At the r²SCAN+rVV10 level, Tl2SnAs2O6 [P-3m1] shows a magnetic moment per formula unit of 0.00 μB.
According to DFT (r2SCAN), VCrMnGa [F-43m] has a magnetic moment per formula unit of 3.02 μB.
At the DFT (r2SCAN) level, Er2NiAs2 [P63/mmc] (remark: 4f moments left out) shows a magnetic moment per formula unit of 0.00 μB.
According to DFT (r2SCAN), MgTaN2 [P63/mmc] (remark: the magnetic order is undecided) has a magnetic moment per formula unit of 0.7 μB.
According to DFT (r2SCAN), Y2MnSi2 [C2/m] has a magnetic moment per formula unit of 0.00 μB.
At the r²SCAN+U level, chrysoberyl-type beryllium chromite shows a magnetic moment per formula unit of 0.00 μB.
According to DFT (LDA), VTaO2Se2 [Cmmm] has a magnetic moment per formula unit of 0.00 μB.
At the r²SCAN+U level, manganic chloride (MnCl3) [Fddd] shows a magnetic moment per formula unit of 0.00 μB.
According to r²SCAN+rVV10, Na2BaPb2TeSe3 [R3m] has a magnetic moment per formula unit of 0.00 μB.
At the DFT (r2SCAN) level, iron diboride (FeB2) [P6_3/mmc] shows a magnetic moment per formula unit of 0.00 μB.
At the DFT (r2SCAN) level, Y4AgZn [P4/mmm] shows a magnetic moment per formula unit of 2.27 μB.
According to r²SCAN+U, Tl4Ni7(PO4)6 [Cm] has a magnetic moment per formula unit of 0.00 μB.
According to DFT (r2SCAN), CeScNi2Bi2 [P-4m2] (remark: another spin order may be lower) has a magnetic moment per formula unit of 0.95 μB.
At the DFT (PBEsol) level, CoPtCu2 [Pmmm] (remark: another spin order may be lower) shows a magnetic moment per formula unit of 2.01 μB.
According to r²SCAN+rVV10, LiTlTcBr6 [P-31c] has a magnetic moment per formula unit of 0.00 μB.
At the DFT (r2SCAN) level, SrYSnSb3 [P-3m1] shows a magnetic moment per formula unit of 0.00 μB.
At the DFT (r2SCAN) level, Zr2V6PbO18 [P-1] shows a magnetic moment per formula unit of 0.00 μB.
At the MS-B86bl level, Ti3Cu4 [I4/mmm] shows a magnetic moment per formula unit of 0.42 μB.
At the PBEsol+SOC level, GdRuO4 [P21/c] (remark: not the ground state) shows a magnetic moment per formula unit of 6.88 μB.
At the r²SCANh level, Cu16ZnGa15Se16S15I [P1] shows a magnetic moment per formula unit of 0.00 μB.
According to r²SCAN+rVV10, europous iodide (EuI2) [Pnma] has a magnetic moment per formula unit of 7.00 μB.
At the DFT (r2SCAN) level, Zr2TiIn [C2/m] shows a magnetic moment per formula unit of 0.00 μB.
At the DFT (r2SCAN) level, YRuSi [Pnma] shows a magnetic moment per formula unit of 0.00 μB.
At the DFT (r2SCAN) level, CaSiN [P-3m1] shows a magnetic moment per formula unit of 0.00 μB.